Simulation summary

Q: What does r²SCAN give for tetragonal YCu4Al8 in I4/mmm, #139?
A: The average imaginary part of the interband relative permittivity (800–2500 nm) is 58.

Task: estimate the r²SCAN result for Co3Ni in Pmm2.
Answer: average imaginary part of the interband relative permittivity (800–2500 nm) 34

Task: estimate the r²SCAN result for La2YAu2Zn2Si4 in Immm.
Answer: average imaginary part of the interband relative permittivity (800–2500 nm) 23

Task: estimate the r²SCAN+rVV10 result for orthorhombic La4IrTe3 in Cmmm, #65.
Answer: average imaginary part of the interband relative permittivity (800–2500 nm) 10

Task: estimate the r²SCAN result for tetragonal HfTiMnRh in P4mm, #99.
Answer: average imaginary part of the interband relative permittivity (800–2500 nm) 45

Task: estimate the r²SCAN result for tetragonal FeRh4Zn2Sn in P4/mmm, #123.
Answer: average imaginary part of the interband relative permittivity (800–2500 nm) 25

Task: estimate the r²SCAN result for rhombohedral CaNpP2 in R-3m, #166.
Answer: average imaginary part of the interband relative permittivity (800–2500 nm) 4.4

Q: What does r²SCAN give for trigonal TiV3W2 in P-3m1, #164?
A: The average imaginary part of the interband relative permittivity (800–2500 nm) is 52.

Task: estimate the r²SCAN result for hexagonal ZrNiSb in P-6m2, #187.
Answer: average imaginary part of the interband relative permittivity (800–2500 nm) 18

Q: What does r²SCAN give for PdPt3Zn in P21/m?
A: The average imaginary part of the interband relative permittivity (800–2500 nm) is 60.

Q: What does r²SCAN give for hexagonal Au9Ga2Bi in P6/mmm, #191?
A: The average imaginary part of the interband relative permittivity (800–2500 nm) is 57.

Task: estimate the r²SCAN result for tetragonal Pd14ZnBi in P4/mmm, #123.
Answer: average imaginary part of the interband relative permittivity (800–2500 nm) 56

Task: estimate the r²SCAN result for ZrAl3-type Pd3Tl in I4/mmm.
Answer: average imaginary part of the interband relative permittivity (800–2500 nm) 62

Q: What does r²SCAN give for hexagonal ScMn3Ge2 in P6_3/mmc, #194?
A: The average imaginary part of the interband relative permittivity (800–2500 nm) is 25.

Q: What does r²SCAN give for hexagonal Mg3Pt3In2 in P6_3/mcm, #193?
A: The average imaginary part of the interband relative permittivity (800–2500 nm) is 55.

Q: What does r²SCAN give for hexagonal Sc2Ir3Ga in P6_3/mmc, #194?
A: The average imaginary part of the interband relative permittivity (800–2500 nm) is 49.

Task: estimate the r²SCAN result for orthorhombic Li8La7Ge10 in Cmmm, #65.
Answer: average imaginary part of the interband relative permittivity (800–2500 nm) 16

Task: estimate the r²SCAN result for Pt4AgZn5 in P4/mmm.
Answer: average imaginary part of the interband relative permittivity (800–2500 nm) 22

Q: What does r²SCAN give for orthorhombic Ca4AlSn3 in Pmm2, #25?
A: The average imaginary part of the interband relative permittivity (800–2500 nm) is 8.8.

Q: What does r²SCAN give for orthorhombic Ca2Pd3Au4 in Fmmm, #69?
A: The average imaginary part of the interband relative permittivity (800–2500 nm) is 36.

Q: What does r²SCAN give for Hf6Ga2Al in P-62m?
A: The average imaginary part of the interband relative permittivity (800–2500 nm) is 29.

Task: estimate the r²SCAN result for orthorhombic Mg2RuIn in Immm, #71.
Answer: average imaginary part of the interband relative permittivity (800–2500 nm) 26

Task: estimate the r²SCAN result for tetragonal Mg4Pd15Cu in P4/mmm, #123.
Answer: average imaginary part of the interband relative permittivity (800–2500 nm) 36

Task: estimate the r²SCAN result for rhombohedral Ti2InS in R3m, #160.
Answer: average imaginary part of the interband relative permittivity (800–2500 nm) 29

Q: What does r²SCAN give for orthorhombic Ti4ZnBi in Cmmm, #65?
A: The average imaginary part of the interband relative permittivity (800–2500 nm) is 29.

Q: What does r²SCAN give for tetragonal Ba2AgZn3Ge4 in P-4m2, #115?
A: The average imaginary part of the interband relative permittivity (800–2500 nm) is 28.

Q: What does r²SCAN give for EuYRh2B2N2 in P4mm?
A: The average imaginary part of the interband relative permittivity (800–2500 nm) is 18.

Q: What does r²SCAN+rVV10 give for monoclinic NbS3 in P2_1/m, #11?
A: The average imaginary part of the interband relative permittivity (800–2500 nm) is 5.7.

Task: estimate the r²SCAN result for Au5In in C2/m.
Answer: average imaginary part of the interband relative permittivity (800–2500 nm) 20

Q: What does r²SCAN give for orthorhombic MgIr3 in Imm2, #44?
A: The average imaginary part of the interband relative permittivity (800–2500 nm) is 46.

Task: estimate the r²SCAN result for tetragonal Ba2Ga3Al4Si in P-4m2, #115.
Answer: average imaginary part of the interband relative permittivity (800–2500 nm) 22

Q: What does r²SCAN give for orthorhombic NbRhAs in Pnma, #62?
A: The average imaginary part of the interband relative permittivity (800–2500 nm) is 29.